Calculated properties

[SCAN+rVV10] Zn3CoN in P4/mmm: unit-cell volume (5 atoms) = 61.40 Å³